DFT results

Within hybrid DFT (HSE06), C6H4N4O2Zn (space group P212121) is found to have a computed least direct gap of 4.32 eV and a computed band gap with spin-orbit coupling of 4.29 eV.
Within DFT (r2SCAN), monoclinic YMg11Ag (space group C2/m, No. 12) is found to have a mean Bader basin volume (Y) of 22.7 Å³, a mean Bader basin volume (Mg) of 14.7 Å³ and a mean Bader basin volume (Ag) of 67.0 Å³.
Within r²SCAN with spin–orbit coupling, negative charge carriers (e⁻) in tetragonal YSc(AsO4)2 (space group I-4m2, No. 119) is found to have a Seebeck coefficient at 300 K (doping 1e+18 per cm³) of -431 μV/K, a Seebeck coefficient at 300 K (doping 1e+19 per cm³) of -241 μV/K, a Seebeck coefficient at 300 K (doping 1e+20 per cm³) of -112 μV/K and a Seebeck coefficient at 300 K (doping 1e+21 per cm³) of -47 μV/K.
Within DFT (r2SCAN), orthorhombic MoMnCo (space group Imma, No. 74) (remark: metallic, and in good metals electrons carry most of the heat) is found to have a bulk over shear modulus of 1.48, a longitudinal sound speed of 6.67 km/s, a transverse sound speed of 3.98 km/s, a mean sound speed of 4.40 km/s, a Debye temperature of 564 K and a minimum lattice thermal conductivity of 1.5 W/(m K).
Within r²SCAN with HSE06 band edges, InGaAs2(110) with a TiCu2Al overlayer (remark: this method failed its lab check) is found to have an electron barrier of -0.35 eV and a hole barrier of 0.87 eV.
La2SiO5(100) on top of c-BN(110) was studied in r²SCAN+rVV10, where its work of separation equals 1.17 J/m², its shortest distance across equals 1.47 Å and its interface dipole equals -2.78 eV.
Within HSE06 with spin–orbit coupling, hole carriers in orthorhombic CaNb2O4 (space group Pbcm, No. 57) is found to have a Seebeck coefficient at 300 K (doping 1e+18 per cm³) of 441 μV/K, a Seebeck coefficient at 300 K (doping 1e+19 per cm³) of 248 μV/K, a Seebeck coefficient at 300 K (doping 1e+20 per cm³) of 91 μV/K and a Seebeck coefficient at 300 K (doping 1e+21 per cm³) of 23 μV/K.
Within DFT (r2SCAN), orthorhombic Ca5Au6Zn (space group Immm, No. 71) is found to have a resistivity times mean free path along worst axis of 19.5 ×10⁻¹⁶ Ω m².
rhombohedral CaIn2As2O7 (space group R32, No. 155) was studied in DFT (r2SCAN) (remark: signs depend on the cell's orientation), where its second-harmonic coefficient (d11) equals 2.89 pm/V.
Within r²SCAN+rVV10, the (321) surface of Sr2AuSb (space group Fm-3m) is found to have a surface energy of 0.7 J/m².
rhombohedral Na3Bi3PaSe8 (space group R-3m, No. 166) was studied in r²SCAN+rVV10, where its hole mass (in the ab plane) equals 34 m_e.
CdZn4O5 (space group I-4m2) was studied in DFT (r2SCAN) (remark: signs depend on the cell's orientation), where its second-harmonic coefficient (d31) equals 44.8 pm/V.
An As interstitial in tetragonal ordered AlSb0.5As0.5 (space group P-4m2, No. 115) was studied in hybrid DFT (HSE06), where its zero phonon line (electron capture at charge 0) equals 0.55 eV, its relaxation energy (electron capture at charge 0) equals 0.29 eV, its mean phonon energy (electron capture at charge 0) equals 23 meV, its lower bound on the Huang Rhys factor (electron capture at charge 0) equals 12.8 and its classical barrier to nonradiative capture (electron capture at charge 0) equals 0.06 eV.
Within rev-vdW-DF2, tetragonal BaCuGaGe2 (space group I-4m2, No. 119) (remark: doubtful: it includes the strain energy of another functional's geometry) is found to have a formation energy of -0.3 eV per atom.
hexagonal NaSrAs (space group P-62m, No. 189) was studied in r²SCAN with spin–orbit coupling, where its undoped Seebeck coefficient with scattering by density of states (900 K) equals -799 μV/K.
Within DFT (PBEsol), monoclinic Ba4Zn2BiAsSb2 (space group Pm, No. 6) (remark: without LO-TO splitting) is found to have a highest zone-center phonon frequency of 187 cm⁻¹.